First-principles data

Task: estimate the DFT-r2SCAN result for ZnAlON (space group Pmc21).
Answer: orientationally averaged static dielectric constant ε(0) 8.9, mean polar phonon frequency 76 meV and mean phonon frequency 53 meV

Task: estimate the r2SCAN+rVV10 result for C4H10Cl2FeN2 (space group No. 15).
Answer: N–H nearest-neighbor distance 1.03 Å, H–C nearest-neighbor distance 1.09 Å, N–Fe nearest-neighbor distance 2.17 Å and H–Cl nearest-neighbor distance 2.40 Å

Task: estimate the DFT-r2SCAN result for vacancy-assisted diffusion of substitutional beryllium on indium sites in bixbyite indium oxide (q = -4) (remark: The guest and the vacancy have formal charges of one sign, so they may repel, and be kept together only by the definition; this method missed its lab check).
Answer: barrier to long-range migration in 3D 1.94 eV

Q: What does r2SCAN+rVV10 with HSE06 band edges give for a P_S center in cadmium sulfide (space group No. 186) (site 2b at 1/3 2/3 0.96, in the growth that favours it most)?
A: The defect formation enthalpy with the Fermi energy at midgap is 1.19 eV.

Q: What does DFT-r2SCAN give for LaAsS (space group No. 62)?
A: The fully quasi-harmonic mean linear thermal expansivity at T = 300 K computed with r2SCAN is 11.5 ×10⁻⁶ K⁻¹ and the r²SCAN fraction of the positive part of CTE(300 K) compensated by modes with γ_i < 0 is 0.00 %.

Q: What does r2SCAN+rVV10 give for C14H11NO3 (space group No. 4)?
A: The m_e* is 22.00 mₑ.

Q: What does DFT-HSE06 give for MgCdZn2Se4 (space group No. 160)?
A: The theoretical lowest direct band-gap energy E_dir is 2.013 eV.

Q: What does DFT-HSE06 give for the Y_Hf-Y_Hf complex in baddeleyite-type hafnium oxide (remark: shallow levels aren't counted)?
A: The lowest charge at which the defect is stable is -2 e.